Crystal	Space group	Theory	Result
Cd3PtAu2	P4/mmm	PET-OMAD-S (machine-learned potential)	conventional cell volume (6 atoms) 106.0 Å³; volume per atom 17.67 Å³
Cs2Ni2O3 (cesium nickel oxide)	C2/m	DFT-r2SCAN	conventional cell volume (Z = 2) 345.7 Å³
Na2PbZnF8 (sodium lead zinc fluoride)	Cmmm	DFT-r2SCAN	conventional cell volume 338.4 Å³; number of formula units Z 2
LiCaGaN2 (lithium calcium gallium nitride)	P2_1/c	DFT-r2SCAN	conventional cell volume (20 atoms) 234.2 Å³
Co2AlSi2 (cobalt aluminum silicide)	P-3m1	DFT-r2SCAN	conventional cell volume 60.17 Å³; number of formula units Z 1
PdNiSeTe	P3m1	SevenNet-0 (machine-learned potential)	conventional cell volume 75.42 Å³; number of atoms in the cell 4; volume per atom 18.86 Å³
MoP (molybdenum phosphide)	Fm-3m	PET-OMAD-S (machine-learned potential)	conventional cell volume 117.6 Å³; number of atoms in the cell 8
TaGe2	I4/mmm	SevenNet-l3i5 (machine-learned potential)	conventional cell volume (6 atoms) 99.91 Å³; volume per atom 16.65 Å³
Ta5W4Mo	P4/mmm	r2SCAN+rVV10	conventional cell volume 166.1 Å³; number of formula units Z 1
Ba-Fe-Sn compound BaFe3Sn6	Cmcm	DFT-r2SCAN	conventional cell volume 938.8 Å³; number of atoms in the cell 40
WVS2Te2	P-6m2	r2SCAN+rVV10	conventional cell volume 128.6 Å³; number of formula units Z 1; volume per atom 21.44 Å³
MgFe2O4 (magnesium iron oxide)	Cmcm	DFT-HSE06	conventional cell volume 271.0 Å³; number of formula units Z 4; volume per atom 9.680 Å³